Simulation summary

Compound; Method; Remark; Result
CoSi2(110)/InAs(110) Schottky contact; r2SCAN+rVV10 with HSE06 band edges; this method failed a lab check: a barrier's change between two metals on one substrate; "n-SBH -0.28 eV; p-SBH 0.58 eV"
NiBi2 deposited on Si(001); r2SCAN with HSE06 band edges; this method failed its lab check; "n-SBH 0.52 eV; p-SBH 0.60 eV"
Pt2Te3(0001)/MgO(100) Schottky contact; r2SCAN+rVV10 with HSE06 band edges; this method failed a lab check: a barrier's change between two metals on one substrate; "n-SBH 4.61 eV; p-SBH 2.08 eV"
MgPd(110)/SrSiO3(100) Schottky contact, lattice match 3; r2SCAN+rVV10 with HSE06 band edges; this method failed a lab check: a barrier's change between two metals on one substrate; "n-SBH 2.14 eV; p-SBH 4.32 eV"
Pm-3m TmTl(100) on Ibam Ba2ZnBi2(010); r2SCAN+rVV10 with HSE06 band edges; "this method failed a lab check: a barrier's change between two metals on one substrate; 4f levels left out"; "n-SBH 0.29 eV; p-SBH -0.26 eV"
Ni(001) coating on SnO2(101); r2SCAN+rVV10 with HSE06 band edges; -; n-SBH -0.06 eV
TaGe2 deposited on InP(001); r2SCAN with HSE06 band edges; "this method failed a lab check: a barrier's change between two contacts on one III–V crystal; this method failed a lab check: a barrier's change between two nitrides or other such compounds on Si or Ge"; "n-SBH 0.39 eV; p-SBH 0.95 eV"
Ir(100)/K2Se3(010) Schottky contact; r2SCAN+rVV10 with HSE06 band edges; this method failed a lab check: a barrier's change between two metals on one substrate; "n-SBH 0.193 eV; p-SBH 1.29 eV"